DFT results

We ran PBEsol on Hf2Nb2CN2 (Imm2) and found that its density of states within about 0.2 eV of the Fermi level is 0.391 states/eV per atom, its shear modulus (Hill average) is 143.9 GPa, its Young's modulus (Hill average) is 362.9 GPa, its Poisson's ratio (Hill average) is 0.261, its longitudinal speed of sound in a polycrystal is 6.371 km/s and its transverse speed of sound in a polycrystal is 3.623 km/s.
We ran a model fitted to full electron-phonon transport (PBEsol, on bands fitted to HSE06's, with spin-orbit coupling) on GeSi4S6 (F-43m) (carriers: both) and found that its best power factor with holes, as a mean over directions, by a model fitted to full matrix elements is 5.4 μW/(cm K²).
When Mg4RhAg3 (P4/mmm) is calculated with r2SCAN, the plasma frequency is 6.25 eV, the rms Fermi velocity is 9.57 ×10⁵ m/s, the resistivity times mean free path is 12.8 ×10⁻¹⁶ Ω m², the lowest plasma frequency is 5.47 eV, the highest plasma frequency is 6.60 eV and the resistivity times mean free path along best axis is 11.4 ×10⁻¹⁶ Ω m².
When tungsten diboride (Pmmn) is calculated with r2SCAN, the elastic constant (C11) is 580 GPa, the elastic constant (C12) is 214 GPa, the elastic constant (C13) is 78.9 GPa, the elastic constant (C22) is 538 GPa, the elastic constant (C23) is 159 GPa and the elastic constant (C33) is 897 GPa.